Simulation summary

With r²SCAN, we obtain for WN (space group Pm-3m) an unscreened Drude ħω_p of 5.53 eV, an energy of the lowest plasmon mode of 14.68 eV, a solar-weighted absorptance of an optically thick sample of 49 %, a visible light transmittance of a 10 nm film of 21 % and a mean interband ε″ (800–2500 nm) of 5.7.

With r²SCAN, we obtain for Ti4Mn3Ru (space group Pmmm) an unscreened Drude ħω_p of 4.35 eV, an unscreened plasma energy (minimum over polarisation directions) of 3.50 eV, an energy of the lowest plasmon mode of 10.04 eV, a solar-weighted absorptance of an optically thick sample of 43 %, a visible light transmittance of a 10 nm film of 22 % and a width of the hyperbolic region of 0.00 eV.

With r²SCAN, we obtain for SrAu2Ga (space group R-3m) an unscreened Drude ħω_p of 6.44 eV, an unscreened plasma energy (minimum over polarisation directions) of 2.79 eV, an energy of the lowest plasmon mode of 8.42 eV, a −Re(ε)/Im(ε) at a wavelength of 633 nm of 1.0 and a solar-weighted absorptance of an optically thick sample of 33 %.

Calculations on SrIrPdGaSn (space group P4/nmm) with r²SCAN yield an unscreened Drude ħω_p of 4.33 eV, an unscreened plasma energy (minimum over polarisation directions) of 3.25 eV, an energy of the lowest plasmon mode of 12.59 eV, a −Re(ε)/Im(ε) at a wavelength of 633 nm of 0.55, a solar-weighted absorptance of an optically thick sample of 39 % and a visible light transmittance of a 10 nm film of 32 %.

With r²SCAN, we obtain for La6CoNiAg2 (space group R-3) an unscreened Drude ħω_p of 2.52 eV, an unscreened plasma energy (minimum over polarisation directions) of 2.23 eV, an energy of the lowest plasmon mode of 10.44 eV, a −Re(ε)/Im(ε) at a wavelength of 633 nm of 0.42, a solar-weighted absorptance of an optically thick sample of 39 % and a visible light transmittance of a 10 nm film of 32 %.

With r²SCAN, we obtain for Sc4Rh2PtZn (space group R-3m) an unscreened Drude ħω_p of 4.66 eV, an unscreened plasma energy (minimum over polarisation directions) of 4.58 eV, an energy of the lowest plasmon mode of 12.58 eV, a −Re(ε)/Im(ε) at a wavelength of 633 nm of 0.54, a solar-weighted absorptance of an optically thick sample of 39 % and a visible light transmittance of a 10 nm film of 48 %.

Calculations on CaSc6Se8 (space group Fm-3m) with r²SCAN yield an unscreened Drude ħω_p of 4.00 eV, an energy of the lowest plasmon mode of 1.69 eV, a photon-energy span of the clear window above the plasmon of 0.00 eV, a solar-weighted absorptance of an optically thick sample of 60 %, a visible light transmittance of a 10 nm film of 88 % and a mean interband ε″ (800–2500 nm) of 3.6.

Calculations on La2Y2Si2O (space group I4/mmm) with r²SCAN yield an unscreened Drude ħω_p of 2.44 eV, an unscreened plasma energy (minimum over polarisation directions) of 1.86 eV, an energy of the lowest plasmon mode of 9.45 eV, a solar-weighted absorptance of an optically thick sample of 55 %, a visible light transmittance of a 10 nm film of 35 % and a width of the hyperbolic region of 0.00 eV.

Calculations on HfPd3 (space group R-3m) with r²SCAN yield an unscreened Drude ħω_p of 3.14 eV, an unscreened plasma energy (minimum over polarisation directions) of 2.97 eV, an energy of the lowest plasmon mode of 10.39 eV, a solar-weighted absorptance of an optically thick sample of 47 %, a visible light transmittance of a 10 nm film of 13 % and a width of the hyperbolic region of 0.00 eV.

With r²SCAN, we obtain for Mn (space group Im-3m) an unscreened Drude ħω_p of 5.94 eV, an energy of the lowest plasmon mode of 6.32 eV, a solar-weighted absorptance of an optically thick sample of 47 %, a visible light transmittance of a 10 nm film of 44 % and a mean interband ε″ (800–2500 nm) of 4.7.

Calculations on Sr2Pd4ZnGa3 (space group P-4m2) with r²SCAN yield an unscreened Drude ħω_p of 4.93 eV, an unscreened plasma energy (minimum over polarisation directions) of 3.87 eV, an energy of the lowest plasmon mode of 11.55 eV, a −Re(ε)/Im(ε) at a wavelength of 633 nm of 1.1, a solar-weighted absorptance of an optically thick sample of 29 % and a visible light transmittance of a 10 nm film of 40 %.

With r²SCAN, we obtain for Ni4GaSn (space group Pmc21) an unscreened Drude ħω_p of 3.04 eV, an unscreened plasma energy (minimum over polarisation directions) of 2.42 eV, an energy of the lowest plasmon mode of 16.62 eV, a −Re(ε)/Im(ε) at a wavelength of 633 nm of 0.38, a solar-weighted absorptance of an optically thick sample of 39 % and a visible light transmittance of a 10 nm film of 33 %.